{"compound": "La3PdO6", "space_group": "R-3, No. 148", "system": "600 K", "method": "r2SCAN", "phonon frequency at 50% of cumulative κ_lat (grain size 100 nm) [cm-1]": 54, "phonon frequency at 90% of cumulative κ_lat (grain size 100 nm) [cm-1]": 162}
{"compound": "Cu2NiF5", "space_group": "Cmcm", "system": "at 300 K", "method": "r2SCAN+U", "phonon frequency at 50% of cumulative κ_lat (grain size 100 nm) [cm-1]": 60, "phonon frequency at 90% of cumulative κ_lat (grain size 100 nm) [cm-1]": 173}
{"compound": "NASICON-type CsHf2(PO4)3", "system": "300 K", "method": "r2SCAN", "phonon frequency at 50% of cumulative κ_lat (grain size 100 nm) [cm-1]": 69, "phonon frequency at 90% of cumulative κ_lat (grain size 100 nm) [cm-1]": 189}
{"compound": "NaYGeO4", "space_group": "Pnma, No. 62", "system": "300 K", "method": "r2SCAN", "phonon frequency at 50% of cumulative κ_lat (grain size 100 nm) [cm-1]": 79, "phonon frequency at 90% of cumulative κ_lat (grain size 100 nm) [cm-1]": 190}
{"compound": "Th2N2Se", "space_group": "P-3m1", "system": "at 300 K", "method": "r2SCAN", "phonon frequency at 50% of cumulative κ_lat (grain size 100 nm) [cm-1]": 86, "phonon frequency at 90% of cumulative κ_lat (grain size 100 nm) [cm-1]": 151}
{"compound": "Mg4Te3S", "space_group": "Pmn2_1, No. 31", "system": "300 K", "method": "r2SCAN+rVV10", "phonon frequency at 50% of cumulative κ_lat (grain size 100 nm) [cm-1]": 44, "phonon frequency at 90% of cumulative κ_lat (grain size 100 nm) [cm-1]": 80}
{"compound": "magnesium dititanate", "space_group": "C2/c, No. 15", "system": "600 K", "method": "r2SCAN", "phonon frequency at 50% of cumulative κ_lat (grain size 100 nm) [cm-1]": 105, "phonon frequency at 90% of cumulative κ_lat (grain size 100 nm) [cm-1]": 347}
{"compound": "digold trioxide", "space_group": "Fdd2, No. 43", "system": "300 K", "method": "r2SCAN", "phonon frequency at 50% of cumulative κ_lat (grain size 100 nm) [cm-1]": 82, "phonon frequency at 90% of cumulative κ_lat (grain size 100 nm) [cm-1]": 152}
{"compound": "LaAlTe3", "space_group": "C2/m, No. 12", "system": "300 K", "method": "r2SCAN+rVV10", "phonon frequency at 50% of cumulative κ_lat (grain size 100 nm) [cm-1]": 41, "phonon frequency at 90% of cumulative κ_lat (grain size 100 nm) [cm-1]": 106}
{"compound": "Zn3MnSe4", "space_group": "I-42m, No. 121", "system": "300 K", "method": "r2SCAN", "phonon frequency at 50% of cumulative κ_lat (grain size 100 nm) [cm-1]": 59, "phonon frequency at 90% of cumulative κ_lat (grain size 100 nm) [cm-1]": 124}
{"compound": "Mg3MnS4", "space_group": "P2/c, No. 13", "system": "600 K", "method": "r2SCAN", "phonon frequency at 50% of cumulative κ_lat (grain size 100 nm) [cm-1]": 86, "phonon frequency at 90% of cumulative κ_lat (grain size 100 nm) [cm-1]": 260}
{"compound": "CaMnSnO4", "space_group": "Imma, No. 74", "system": "300 K", "method": "r2SCAN+U", "phonon frequency at 50% of cumulative κ_lat (grain size 100 nm) [cm-1]": 75, "phonon frequency at 90% of cumulative κ_lat (grain size 100 nm) [cm-1]": 248}